DFT results

SnHf4AsN2 in No. 187 by r2SCAN => average partial charge on hafnium by Bader partitioning 1.65 e, average partial charge on tin by Bader partitioning -1.07 e, average partial charge on arsenic by Bader partitioning -1.51 e, average partial charge on nitrogen by Bader partitioning -2.02 e
FeZnRb6O5 in No. 8 by r²SCAN+U => average partial charge on rubidium by Bader partitioning 0.80 e, average partial charge on zinc by Bader partitioning 1.05 e, average partial charge on iron by Bader partitioning 1.12 e, average partial charge on oxygen by Bader partitioning -1.39 e
Cu5ZnO8 in F-43m by r2SCAN => average partial charge on copper by Bader partitioning 1.39 e, average partial charge on zinc by Bader partitioning 1.36 e, average partial charge on oxygen by Bader partitioning -1.04 e
InNiLa2 in No. 123 by r2SCAN => average partial charge on lanthanum by Bader partitioning 1.16 e, average partial charge on nickel by Bader partitioning -1.30 e, average partial charge on indium by Bader partitioning -1.01 e
C12H16S2 in No. 7 by r²SCAN+rVV10 => average partial charge on carbon by Bader partitioning -0.11 e, average partial charge on hydrogen by Bader partitioning 0.03 e, average partial charge on sulfur by Bader partitioning 0.40 e
Mn2ZnRb3F9 in No. 164 by r²SCAN+U => average partial charge on rubidium by Bader partitioning 0.90 e, average partial charge on zinc by Bader partitioning 1.51 e, average partial charge on manganese by Bader partitioning 1.64 e, average partial charge on fluorine by Bader partitioning -0.83 e
MnZnCdTe3 in No. 44 by r²SCAN+rVV10 => average partial charge on cadmium by Bader partitioning 0.60 e, average partial charge on zinc by Bader partitioning 0.61 e, average partial charge on manganese by Bader partitioning 0.96 e, average partial charge on tellurium by Bader partitioning -0.72 e
Tl3Ag2PaSe6 in C2/m by r²SCAN+rVV10 => average partial charge on thallium by Bader partitioning 0.54 e, average partial charge on silver by Bader partitioning 0.42 e, average partial charge on protactinium by Bader partitioning 2.13 e, average partial charge on selenium by Bader partitioning -0.76 e
CaYMgZn in P4mm by r2SCAN => average partial charge on calcium by Bader partitioning 1.24 e, average partial charge on yttrium by Bader partitioning 1.20 e, average partial charge on magnesium by Bader partitioning -0.78 e, average partial charge on zinc by Bader partitioning -1.67 e
SnNb4C2P in No. 187 by r2SCAN => average partial charge on niobium by Bader partitioning 1.42 e, average partial charge on tin by Bader partitioning -0.66 e, average partial charge on carbon by Bader partitioning -1.87 e, average partial charge on phosphorus by Bader partitioning -1.27 e
ZnPtIrTi in No. 119 by r2SCAN => average partial charge on titanium by Bader partitioning 1.62 e, average partial charge on iridium by Bader partitioning -1.03 e, average partial charge on platinum by Bader partitioning -1.04 e, average partial charge on zinc by Bader partitioning 0.45 e
Rh2NiTe4 in No. 227 by r2SCAN => average partial charge on nickel by Bader partitioning 0.02 e, average partial charge on rhodium by Bader partitioning -0.18 e, average partial charge on tellurium by Bader partitioning 0.09 e